As1 Ir1 O6 Zn1 (space group P-31c, #163) | r2SCAN | vibrational entropy at 50 K: 9.9 J/(mol K) | vibrational entropy at 100 K: 38.7 J/(mol K) | vibrational entropy at 200 K: 102.6 J/(mol K) | vibrational entropy at 298 K: 160.2 J/(mol K) | vibrational entropy at 600 K: 292.5 J/(mol K) | vibrational entropy at 1000 K: 400.5 J/(mol K)
Ca3 N3 Ta1 (space group Cmcm, #63) | r2SCAN | vibrational entropy at 50 K: 10.5 J/(mol K) | vibrational entropy at 100 K: 42.0 J/(mol K) | vibrational entropy at 200 K: 110.6 J/(mol K) | vibrational entropy at 298 K: 163.8 J/(mol K) | vibrational entropy at 600 K: 273.0 J/(mol K) | vibrational entropy at 1000 K: 359.1 J/(mol K)
Ir1 Mg2 O8 Rh1 (space group Cmmm, #65) | r2SCAN | vibrational entropy at 50 K: 8 J/(mol K) | vibrational entropy at 100 K: 37 J/(mol K) | vibrational entropy at 200 K: 116 J/(mol K) | vibrational entropy at 298 K: 192 J/(mol K) | vibrational entropy at 600 K: 367 J/(mol K) | vibrational entropy at 1000 K: 511 J/(mol K)
orthorhombic SiAs<sub>2</sub> (space group Pbam, #55) | r2SCAN+rVV10 | vibrational entropy at 50 K: 10.2 J/(mol K) | vibrational entropy at 100 K: 29.4 J/(mol K) | vibrational entropy at 200 K: 63.3 J/(mol K) | vibrational entropy at 298 K: 88.5 J/(mol K) | vibrational entropy at 600 K: 137.4 J/(mol K) | vibrational entropy at 1000 K: 174.9 J/(mol K)
Al1 S3 Si1 (space group P-31m, #162) | r2SCAN+rVV10 | vibrational entropy at 50 K: 5.5 J/(mol K) | vibrational entropy at 100 K: 24.5 J/(mol K) | vibrational entropy at 200 K: 71.0 J/(mol K) | vibrational entropy at 298 K: 109.0 J/(mol K) | vibrational entropy at 600 K: 188.0 J/(mol K) | vibrational entropy at 1000 K: 249.5 J/(mol K)
Cs4Cu3F10 (space group C2) | r2SCAN | vibrational entropy at 50 K: 90 J/(mol K) | vibrational entropy at 100 K: 224 J/(mol K) | vibrational entropy at 200 K: 434 J/(mol K) | vibrational entropy at 298 K: 580 J/(mol K) | vibrational entropy at 600 K: 860 J/(mol K) | vibrational entropy at 1000 K: 1074 J/(mol K)
Cu1 F20 Sb2 Xe4 (space group I-4, #82) | r2SCAN+rVV10 | vibrational entropy at 50 K: 157 J/(mol K) | vibrational entropy at 100 K: 340 J/(mol K) | vibrational entropy at 200 K: 629 J/(mol K) | vibrational entropy at 298 K: 842 J/(mol K) | vibrational entropy at 600 K: 1269 J/(mol K) | vibrational entropy at 1000 K: 1601 J/(mol K)
B1 H1 O9 P2 Rb1 Sc1 (space group P-1, #2) | r2SCAN | vibrational entropy at 50 K: 18 J/(mol K) | vibrational entropy at 100 K: 61 J/(mol K) | vibrational entropy at 200 K: 153 J/(mol K) | vibrational entropy at 298 K: 232 J/(mol K) | vibrational entropy at 600 K: 422 J/(mol K) | vibrational entropy at 1000 K: 590 J/(mol K)